Simulation summary

According to MACE-MPA-0 (machine-learned potential), Ga$_{2}$AlN$_{3}$ (space group #8) has a volume of the conventional unit cell of 272.7 Å³ and a number of formula units Z of 4.

According to vdW-DF2, NaAlP$_{2}$Se$_{6}$ (space group #5) has a volume of the unit cell of 542.0 Å³ and a number of atoms in the cell of 20.

At the PBEsol level, PdZn$_{3}$N (space group #221) shows a unit cell volume (5 atoms) of 65.23 Å³ and a volume per atom of 13.05 Å³.

At the r2SCAN level, Sr$_{4}$MgZn$_{3}$Ge$_{4}$ (space group #12) shows a unit cell volume of 1208 Å³ and a number of atoms in the cell of 48.

According to PET-OMAD-S (machine-learned potential), CsRbSe (space group P4/nmm) has a conventional cell volume of 246.1 Å³, a number of atoms in the cell of 6 and a volume per atom of 41.01 Å³.

According to r2SCAN, CsCu3S2 (space group P-3m1) has a conventional cell volume (Z = 1) of 163.8 Å³.

According to PBEsol, Pt3CoNi8 (space group Pmmm) has a cell volume (12 atoms) of 140.0 Å³ and a volume per atom of 11.66 Å³.

According to r2SCAN, CaIn$_{2}$P$_{2}$ (space group #194) has a volume of the conventional unit cell (10 atoms) of 248.1 Å³ and a volume per atom of 24.81 Å³.

At the GFN1-xTB (tight binding) level, ordered Sn$_{0.25}$Si$_{0.75}$ (space group #115) shows a cell volume V of 96.44 Å³, a number of atoms in the cell of 4 and a volume per atom of 24.11 Å³.

At the r2SCAN level, Ge3MoN3 (space group P-1) shows a unit cell volume of 807.0 Å³ and a number of atoms in the cell of 56.

At the PBEsol level, Ag$_{3}$BiSe$_{4}$ (space group #12) shows a unit-cell volume of 355.3 Å³ and a number of formula units Z of 2.

According to r2SCAN, Mg$_{2}$LaAg$_{2}$ (space group #139) has a cell volume V of 238.8 Å³, a number of atoms in the cell of 10 and a volume per atom of 23.88 Å³.

At the r2SCAN level, Cd$_{7}$Si (space group #123) shows a volume of the conventional unit cell of 169.3 Å³ and a number of formula units Z of 1.

At the r2SCAN level, ScNiAl$_{4}$ (space group #63) shows a unit-cell volume (Z = 4) of 384.2 Å³.

According to HSE06, BeS (space group #136) has a cell volume of 119.8 Å³ and a number of formula units Z of 4.

At the LDA level, Ga$_{3}$P$_{2}$As (space group #119) shows a unit-cell volume (Z = 2) of 244.1 Å³.